First-principles data

Q: What does r2SCAN+rVV10 give for triclinic Na<sub>2</sub>AgCeCl<sub>8</sub> [P-1, triclinic]?
A: The magnetization M is 0.00 μB/atom.

Task: estimate the r2SCAN meta-GGA result for LaGaO2S [P4mm] (remark: has imaginary modes).
Answer: min. phonon freq. (imag. as negative) -186 cm⁻¹, ω<sub>max</sub> 585 cm⁻¹ and highest LO phonon frequency at Γ 526 cm⁻¹

Task: estimate the r2SCAN meta-GGA result for trigonal Ca<sub>2</sub>Ir<sub>12</sub>P<sub>7</sub> [P-3, trigonal].
Answer: D(E<sub>F</sub>) with spin-orbit interaction 0.48 per eV per atom and SOC-corrected cohesive energy 5.62 eV atom⁻¹

Task: estimate the rVV10 result for ScPd2Zn3 [P4mm].
Answer: density of electronic states g(E) within roughly 0.2 eV on either side of the Fermi level 0.424 states/eV per atom

Task: estimate the r2SCAN meta-GGA result for trigonal AgNbTeO<sub>6</sub> [P-31c, trigonal].
Answer: elastic tensor component C<sub>11</sub> 209 GPa, elastic tensor component C<sub>12</sub> 146 GPa, elastic tensor component C<sub>13</sub> 35.7 GPa, elastic tensor component C<sub>33</sub> 61.5 GPa, elastic tensor component C<sub>44</sub> 9.7 GPa and elastic tensor component C<sub>15</sub> 1.3 GPa

Q: What does HSE06 hybrid DFT give for rhombohedral Sb<sub>2</sub>Te<sub>2</sub>S [R-3m, rhombohedral]?
A: The theoretical minimum direct energy gap is 0.46 eV.

Task: estimate the r2SCAN+rVV10 result for amorphous In74Ga26 oxide (remark: a learned potential made the glass; this method failed its lab check; its conductivities tend to be low).
Answer: κ<sub>AF</sub> at 300 K 0.794 W/mK and heat diffusivity at 300 K 0.320 mm²/s

Q: What does r2SCAN+U give for CoU2O6 [P321]?
A: The mean Bader basin volume V<sub>Bader</sub> of Co is 9.1 Å3, the mean Bader basin volume V<sub>Bader</sub> of U is 15.5 Å3 and the mean Bader basin volume V<sub>Bader</sub> of O is 13.5 Å3.